Calculated properties

## vanadium(IV) telluride, free-standing 2D crystal, double layer, 180° relative rotation, Te facing a hollow of the other layer
DFT (PBE) results
remark: doubtful
density of electronic states g(E) within roughly 0.2 eV on either side of the Fermi level: 0.245 states/eV per atom
spin polarisation near the Fermi level: -32.24 %

## PtRhCu2 [I-4m2]
DFT (PBEsol) results
density of electronic states g(E) within roughly 0.2 eV on either side of the Fermi level: 1.287 states/eV per atom
mean Fermi speed: 1.947 10⁵ m/s
spin polarisation near the Fermi level: -5.86 %
isotropic shear modulus μ (Hill approximation): 69.85 GPa
Young's modulus E in the Hill approximation: 189.8 GPa
C11: 269.4 GPa

## ZrTaNb2N4 [P-6m2]
rev-vdW-DF2 results
density of electronic states g(E) within roughly 0.2 eV on either side of the Fermi level: 0.214 states/eV per atom

## NbWMo2 [Fm-3m]
revPBE results
density of electronic states g(E) within roughly 0.2 eV on either side of the Fermi level: 0.492 states/eV per atom

## vanadium hemicarbide [P-3m1]
r2SCAN meta-GGA results
density of electronic states g(E) within roughly 0.2 eV on either side of the Fermi level: 0.402 states/eV per atom

## tetragonal lanthanum carbide [I4/mmm], (001)-plane biaxial strain: +2.4%, cell clamped out of plane
WC results
density of electronic states g(E) within roughly 0.2 eV on either side of the Fermi level: 0.344 states/eV per atom
mean Fermi speed: 7.292 10⁵ m/s
strain energy per atom: 13.27 meV atom⁻¹
mean in-plane stress σ_∥ (positive = tensile): 4.925 GPa

## wolfram [Im-3m]
RPBE results
density of electronic states g(E) within roughly 0.2 eV on either side of the Fermi level: 0.438 states/eV per atom
mean Fermi speed: 7.936 10⁵ m/s

## CuZn2O3 [P3m1]
DFT (PBEsol) results
density of electronic states g(E) within roughly 0.2 eV on either side of the Fermi level: 0.477 states/eV per atom

## CuAl4 [I4/m]
PBE+D2 results
density of electronic states g(E) within roughly 0.2 eV on either side of the Fermi level: 0.352 states/eV per atom

## rock-salt tin monoarsenide, +2% [001] uniaxial strain
DFT (PBEsol) results
density of electronic states g(E) within roughly 0.2 eV on either side of the Fermi level: 0.319 states/eV per atom
mean Fermi speed: 14.74 10⁵ m/s
direction-averaged Drude plasma frequency: 8.821 eV
unscreened plasma energy in the basal plane: 8.916 eV
bare c-axis plasma frequency ω_p,c: 8.627 eV
direction-averaged ρλ: 9.304 10⁻¹⁶ Ω m²

## TiNbC [R3m]
r2SCAN meta-GGA results
density of electronic states g(E) within roughly 0.2 eV on either side of the Fermi level: 0.698 states/eV per atom
mean Fermi speed: 3.488 10⁵ m/s
direction-averaged Drude plasma frequency: 4.462 eV
unscreened plasma energy in the basal plane: 4.239 eV
bare c-axis plasma frequency ω_p,c: 4.877 eV
direction-averaged ρλ: 10.26 10⁻¹⁶ Ω m²

## gold, thin film exposing the (110) face, ~9 Å thick
DFT-LDA results
density of electronic states g(E) within roughly 0.2 eV on either side of the Fermi level: 0.324 states/eV per atom